DFT results

Q: What does r2SCAN meta-GGA give for a (10-10) slab of hexagonal NiNb₃S₆ (P6₃22) (outermost layer Nb₂S₄, subsurface NiNb₂S₄ and, on the other side, outermost layer NiNb₂S₄, subsurface NiNb₂S₄)?
A: The averaged surface energy E_surf is 1.41 J/m^2 and the tensile surface stress averaged over both faces and all in-plane directions is 0.1 N/m.

Q: What does r2SCAN meta-GGA give for trigonal Cs₃NaPb₂F₉ (P-3m1)?
A: The Pb 6s partial density of states at the Fermi level per eV per Pb atom is 0.71, the Pb 6p partial density of states at the Fermi level per eV per Pb atom is 0.023 and the F 2p partial density of states at the Fermi level per eV per F atom is 0.22.

Task: estimate the r2SCAN meta-GGA result for tetragonal CaNiSb₂ (P4/nmm).
Answer: formation energy -0.61 eV/atom

Q: What does SevenNet-l3i5 (machine-learned potential) give for monoclinic SrGaTaS₅ (C2/c)?
A: The softest optical mode frequency at q = 0 (negative if unstable) is -36.95 cm-1.

Task: estimate the r2SCAN meta-GGA result for tetragonal MnPt₆Sb (P4/mmm).
Answer: modulus of the Mn atomic spin moment with SO coupling 4.19 μB

Task: estimate the r2SCAN meta-GGA result for CaY2HfO6 (R3).
Answer: stiffness coefficient c11 267 GPa, stiffness coefficient c12 131 GPa, stiffness coefficient c13 86.1 GPa, stiffness coefficient c33 181 GPa, stiffness coefficient c44 66.3 GPa and stiffness coefficient c14 8.5 GPa

Q: What does r2SCAN meta-GGA give for monoclinic Sc₆AsP₃S₂ (C2/m)?
A: The R at λ = 450 nm is 36 %, the R at λ = 550 nm is 32 %, the R at λ = 633 nm is 30 % and the R at λ = 650 nm is 30 %.

Task: estimate the r2SCAN meta-GGA result for orthorhombic CaLaRhPt (Amm2).
Answer: average interband dielectric loss factor ε″ over the 800–2500 nm band 34

Q: What does vdW-DF-cx give for rhombohedral ThOBr₂ (R3m)?
A: The crystal density is 6.75 g cm⁻³ and the energy relative to competing phases is -30 meV atom⁻¹.

Q: What does r2SCAN meta-GGA give for orthorhombic Y₆Ru₂Bi (Immm)?
A: The nearest-neighbour Ru–Ru distance is 2.52 angstrom, the NN Y–Ru separation is 2.71 angstrom and the NN Y–Bi separation is 3.21 angstrom.

Q: What does r2SCAN meta-GGA give for triclinic Na₂HgPdF₆ (P1)?
A: The conduction-band effective mass is 1.50 mₑ.

Q: What does r²SCAN+rVV10 shifted to the HSE06 gap give for orthorhombic RbAgIBr₆ (Imm2)?
A: The long-wavelength limit of the optical refractive index n∞ is 2.44, the ε∞ is 5.95, the optical constant n at 589 nm is 2.68, the static electronic birefringence is 1.076, the birefringence at a wavelength of 589 nm is 1.525 and the photon energy hν at the 1 per micron onset of direct absorption is 1.28 eV.

Task: estimate the r²SCAN+SOC result for hexagonal CaYS₂ (P6₃/mmc).
Answer: DOS within ~0.4 eV of EF 0.338 states/eV per atom

Q: What does DFT-LDA give for orthorhombic YPdAu₂ (Pmmn)?
A: The formation energy is -0.82 eV/atom.

Task: estimate the r²SCAN+rVV10 shifted to the HSE06 gap result for triclinic C₉H₇FO (P-1).
Answer: long-wavelength limit of the optical refractive index n∞ 1.75, ε∞ 3.05, optical constant n at 589 nm 1.79, static electronic birefringence 0.381, birefringence at a wavelength of 589 nm 0.428 and Abbe no. 24

Task: estimate the r²SCAN+rVV10 result for tetragonal Ba₆As₃O₂ (I4/mmm).
Answer: bandwidth of hyperbolic dispersion 0.00 eV and average interband dielectric loss factor ε″ over the 800–2500 nm band 3.4